{"compound": "CaPdPtGe2", "space_group": "No. 119", "method": "r2SCAN meta-GGA", "density of states within about 0.2 eV of the Fermi energy [states/eV per atom]": 0.499, "intraband plasma frequency ωp (isotropic average) [eV]": 5.321, "intraband plasma energy for polarisation parallel to the basal plane [eV]": 5.264, "free-carrier plasma energy in the c direction [eV]": 5.431, "ρ0λ averaged over transport directions [10⁻¹⁶ Ω m²]": 11.57, "in-plane ρλ product [10⁻¹⁶ Ω m²]": 10.96}
{"compound": "BaO2(001) on SnSb2Te4(0001)", "method": "r2SCAN+rVV10", "work of separation [J m⁻²]": 0.34, "shortest film–substrate distance [angstrom]": 3.37, "interfacial dipole energy [eV]": -0.25}
{"compound": "Mg2In2IBr3Cl2", "space_group": "No. 69", "method": "BEEF-vdW", "max. Γ phonon freq. (computed cell) [cm^-1]": 296.7}
{"compound": "AuAsO4", "space_group": "No. 15", "method": "r2SCAN meta-GGA", "max. Γ phonon freq. (computed cell) [cm^-1]": 864.7}